Task: estimate the r2SCAN+rVV10 result for Pm-3m PdCu3(100) on Fd-3m Y2Ti2O7(100) (remark: this method failed a lab check: work of separation).
Answer: work of separation per unit area 0.88 J m-2

Task: estimate the r2SCAN+rVV10 result for TiAl(101) in contact with orthorhombic perovskite-type YAlO<sub>3</sub>(100) (remark: this method failed a lab check: a work of adhesion's change between two substrates).
Answer: interface separation energy 1.95 J m-2, effective work of adhesion min(W<sub>sep</sub>, 2γ_metal) 1.95 J m-2 and wetting angle 92.8 °

Q: What does r2SCAN+rVV10 give for InGaP<sub>2</sub>(100) [zincblende (110)] with a ZnCN<sub>2</sub>(110) overlayer?
A: The work of separation per unit area is 0.497 J m-2, the minimum interfacial distance is 2.29 Å and the interface dipole (ID) is 0.195 eV.

Task: estimate the r2SCAN+rVV10 result for Ba(110) on YOF(0001) (rhombohedral oxyfluoride structure) (remark: this method failed a lab check: a work of adhesion's change between two substrates).
Answer: interface separation energy 0.34 J m-2, effective work of adhesion min(W<sub>sep</sub>, 2γ_metal) 0.34 J m-2 and wetting angle 99 °

Task: estimate the r2SCAN+rVV10 result for CoAl(110) with an YAg(110) overlayer.
Answer: work of separation per unit area 3.00 J m-2, minimum interfacial distance 2.50 Å and Φ(YAg) − Φ(CoAl) -1.54 eV

As measured, Au on SiC has a work of adhesion of 0.26 J/m² (1423 K, liquid metal).
Q: What does r2SCAN+rVV10 give for Au(111) in contact with SiC(11−20) (4H type) (remark: this method failed its lab check)?
A: The interface separation energy is 2.27 J m-2 and the effective work of adhesion min(W<sub>sep</sub>, 2γ_metal) is 2.27 J m-2.

Task: estimate the r2SCAN+rVV10 result for BaAl<sub>2</sub>Te<sub>4</sub>(100) with a WB<sub>2</sub>(0001) overlayer (remark: this method failed a lab check: work of separation).
Answer: work of separation per unit area 2.09 J m-2

Q: What does r2SCAN+rVV10 give for Pb(111) on Nb2O5(111) (B-type pentoxide structure) (remark: this method failed a lab check: a work of adhesion's change between two substrates)?
A: The interface separation energy is 0.410 J m-2, the effective work of adhesion min(W<sub>sep</sub>, 2γ_metal) is 0.408 J m-2 and the wetting angle is 97.1 °.

Task: estimate the r2SCAN+rVV10 result for PtSn<sub>2</sub>(110) with a LaMg(110) overlayer.
Answer: work of separation per unit area 2.05 J m-2, minimum interfacial distance 2.75 Å and Φ(LaMg) − Φ(PtSn<sub>2</sub>) -1.11 eV

Q: What does r2SCAN+rVV10 give for cubic CdSe(110) with a HfS<sub>2</sub>(0001) overlayer?
A: The work of separation per unit area is 0.22 J m-2, the minimum interfacial distance is 3.32 Å and the interface dipole (ID) is -0.01 eV.

Task: estimate the r2SCAN+rVV10 result for I4/mcm TlInSe2(211) on R-3m RbPrSe2(10-11).
Answer: work of separation per unit area 0.509 J m-2, minimum interfacial distance 2.61 Å and interface dipole (ID) 1.01 eV

Q: What does r2SCAN+rVV10 give for Lu<sub>2</sub>O<sub>3</sub>(110) with an AlGaAs<sub>2</sub>(112) [zincblende (110)] overlayer?
A: The work of separation per unit area is 0.86 J m-2, the minimum interfacial distance is 1.77 Å and the interface dipole (ID) is 1.26 eV.

Task: estimate the r2SCAN+rVV10 result for ThIr<sub>5</sub>(0001) with a Pd<sub>13</sub>Te<sub>3</sub>(111) overlayer.
Answer: work of separation per unit area 3.91 J m-2, minimum interfacial distance 2.63 Å and Φ(Pd<sub>13</sub>Te<sub>3</sub>) − Φ(ThIr<sub>5</sub>) -0.809 eV

Task: estimate the r2SCAN+rVV10 result for ScAlN<sub>2</sub>(010) [wurtzite (10-10)] with a BaBr<sub>2</sub>(100) overlayer.
Answer: work of separation per unit area 0.843 J m-2, minimum interfacial distance 2.74 Å and interface dipole (ID) 0.462 eV

Q: What does r2SCAN+rVV10 give for Ba<sub>3</sub>MgNb<sub>2</sub>O<sub>9</sub>(10-12) with a rhombohedral CuAlO<sub>2</sub>(01-12) overlayer?
A: The work of separation per unit area is 1.25 J m-2, the minimum interfacial distance is 1.88 Å and the interface dipole (ID) is 0.759 eV.

Q: What does r2SCAN+rVV10 give for cubic GeTe(110) with a NiAs(10-10) overlayer (remark: this method failed a lab check: work of separation)?
A: The work of separation per unit area is 0.81 J m-2.

Q: What does r2SCAN+rVV10 give for C2/m Nb2Se(001) on P63/mmc Mg(0001), fit 3?
A: The work of separation per unit area is 1.08 J m-2, the minimum interfacial distance is 2.78 Å and the Φ(Nb<sub>2</sub>Se) − Φ(Mg) is -0.224 eV.

Q: What does r2SCAN+rVV10 give for TiC(100) with a bcc W(110) overlayer?
A: The work of separation per unit area is 4.49 J m-2, the minimum interfacial distance is 2.13 Å and the Φ(W) − Φ(TiC) is 0.388 eV.

Q: What does r2SCAN+rVV10 give for PtIn<sub>2</sub>(111) with a Co<sub>2</sub>MnSi(111) overlayer?
A: The work of separation per unit area is 2.74 J m-2, the minimum interfacial distance is 2.49 Å and the Φ(Co<sub>2</sub>MnSi) − Φ(PtIn<sub>2</sub>) is -0.405 eV.

Task: estimate the r2SCAN+rVV10 result for cubic ZnS(110) with a Bi<sub>2</sub>GeTe<sub>4</sub>(0001) overlayer.
Answer: work of separation per unit area 0.265 J m-2, minimum interfacial distance 3.28 Å and interface dipole (ID) -0.327 eV

Task: estimate the r2SCAN+rVV10 result for P63/mmc CrSb(10-11) on P63/mmc BN(0001) (remark: this method failed a lab check: work of separation).
Answer: work of separation per unit area 0.535 J m-2

Task: estimate the r2SCAN+rVV10 result for Li<sub>2</sub>CeP<sub>2</sub>(0001) with a Li<sub>2</sub>S(111) overlayer.
Answer: work of separation per unit area 0.957 J m-2, minimum interfacial distance 2.41 Å and interface dipole (ID) 0.00602 eV

Task: estimate the r2SCAN+rVV10 result for ZrOS(100) with a CaMg<sub>2</sub>Bi<sub>2</sub>(0001) overlayer.
Answer: work of separation per unit area 1.63 J m-2, minimum interfacial distance 1.94 Å and interface dipole (ID) 0.852 eV

Q: What does r2SCAN+rVV10 give for Pt(001) in contact with orthorhombic perovskite-type LaInO<sub>3</sub>(100) (remark: this method failed a lab check: a work of adhesion's change between two substrates)?
A: The interface separation energy is 1.85 J m-2, the effective work of adhesion min(W<sub>sep</sub>, 2γ_metal) is 1.85 J m-2 and the wetting angle is 105 °.